We ran DFT (r2SCAN) on Y6Si2TeS3 (C2/m) and found that its E_above_hull is 57 meV per atom, its E_coh is 5.48 eV per atom, its DOS at the Fermi level is 0.28 per eV per atom, its γ_bare is 7.9 mJ/(mol K²), its ρ is 4.69 g/cm³ and its DFT+SOC formation energy is -1.714 eV per atom. When Mg₄AgAu₁₅ (P4/mmm) is calculated with DFT (r2SCAN), the E_above_hull is 14 meV per atom, the E_coh is 3.38 eV per atom, the DOS at the Fermi level is 0.27 per eV per atom, the γ_bare is 12.8 mJ/(mol K²), the ρ is 15.15 g/cm³ and the DFT+SOC formation energy is -0.332 eV per atom. We ran DFT (r2SCAN) on Ti₂Ru₅AlB₂ (P4/mbm) and found that its E_above_hull is 0.0 meV per atom, its E_coh is 6.36 eV per atom, its DOS at the Fermi level is 0.54 per eV per atom, its γ_bare is 12.6 mJ/(mol K²) and its ρ is 8.68 g/cm³. We ran DFT (r2SCAN) on Mg₁₇PdZn₁₁ (Cm) and found that its E_above_hull is 30 meV per atom, its E_coh is 1.83 eV per atom, its DOS at the Fermi level is 0.30 per eV per atom, its γ_bare is 20.3 mJ/(mol K²) and its ρ is 3.93 g/cm³. We ran DFT (r2SCAN) on Sc₂RuCuGa₄ (Amm2) and found that its E_above_hull is 28 meV per atom, its E_coh is 4.27 eV per atom, its DOS at the Fermi level is 0.52 per eV per atom, its γ_bare is 9.84 mJ/(mol K²) and its ρ is 6.81 g/cm³. We ran DFT (r2SCAN) on Sc₂CuAu₃ (P4mm) and found that its E_above_hull is 2 meV per atom, its E_coh is 4.44 eV per atom, its DOS at the Fermi level is 0.32 per eV per atom, its γ_bare is 4.50 mJ/(mol K²), its ρ is 11.76 g/cm³ and its DFT+SOC formation energy is -0.753 eV per atom. We ran DFT (r2SCAN) on Ca₈PdSn₂ (C2/m) and found that its E_above_hull is 57 meV per atom, its E_coh is 3.00 eV per atom, its DOS at the Fermi level is 0.34 per eV per atom, its γ_bare is 8.7 mJ/(mol K²), its ρ is 3.20 g/cm³ and its DFT+SOC formation energy is -0.515 eV per atom. When GdRh₃B₂ (P6/mmm) is calculated with DFT (r2SCAN), the E_above_hull is 2 meV per atom, the E_coh is 6.20 eV per atom, the DOS at the Fermi level is 0.50 per eV per atom, the γ_bare is 7.14 mJ/(mol K²) and the ρ is 10.26 g/cm³. We ran DFT (r2SCAN) on Nb₂Au₃ (I4/mmm) and found that its E_above_hull is 35 meV per atom, its E_coh is 4.77 eV per atom, its DOS at the Fermi level is 0.66 per eV per atom, its γ_bare is 7.80 mJ/(mol K²), its ρ is 14.78 g/cm³ and its DFT+SOC formation energy is -0.173 eV per atom. When CoPt5Zn4 (P4/mmm) is calculated with DFT (r2SCAN), the E_above_hull is 11 meV per atom, the E_coh is 4.42 eV per atom, the DOS at the Fermi level is 0.31 per eV per atom, the γ_bare is 7.2 mJ/(mol K²), the ρ is 15.37 g/cm³ and the DFT+SOC formation energy is -0.493 eV per atom. When Li2AuGa (F-43m) is calculated with DFT (r2SCAN), the E_above_hull is 0.0 meV per atom, the E_coh is 2.88 eV per atom, the DOS at the Fermi level is 0.28 per eV per atom, the γ_bare is 2.68 mJ/(mol K²), the ρ is 7.93 g/cm³ and the DFT+SOC formation energy is -0.541 eV per atom. When MgZrHg₂ (P4/mmm) is calculated with DFT (r2SCAN), the E_above_hull is 0.0 meV per atom, the E_coh is 2.34 eV per atom, the DOS at the Fermi level is 0.53 per eV per atom, the γ_bare is 5.00 mJ/(mol K²), the ρ is 10.4 g/cm³ and the DFT+SOC formation energy is -0.317 eV per atom. When Mg₃Rh₂Ag₃ (P6̄2m) is calculated with DFT (r2SCAN), the E_above_hull is 115 meV per atom, the E_coh is 3.29 eV per atom, the DOS at the Fermi level is 0.32 per eV per atom, the γ_bare is 6.08 mJ/(mol K²) and the ρ is 7.41 g/cm³. We ran DFT (r2SCAN) on Nd₂Fe₁₂P₇ (P6̄) and found that its E_above_hull is 69 meV per atom, its DOS at the Fermi level is 0.51 per eV per atom, its γ_bare is 25.0 mJ/(mol K²), its ρ is 7.05 g/cm³ and its M_tot (excl. 4f) is 0.00 μB per formula unit. We ran DFT (r2SCAN) on Fe₂RhPt₃ (Cmmm) and found that its E_above_hull is 11 meV per atom, its E_coh is 5.58 eV per atom, its DOS at the Fermi level is 0.76 per eV per atom, its γ_bare is 10.74 mJ/(mol K²), its ρ is 15.57 g/cm³ and its DFT+SOC formation energy is -0.272 eV per atom. When TiTaB (Cmcm) is calculated with DFT (r2SCAN), the E_above_hull is 73 meV per atom, the E_coh is 6.82 eV per atom, the DOS at the Fermi level is 0.91 per eV per atom, the γ_bare is 6.42 mJ/(mol K²), the ρ is 10.11 g/cm³ and the DFT+SOC formation energy is -0.544 eV per atom.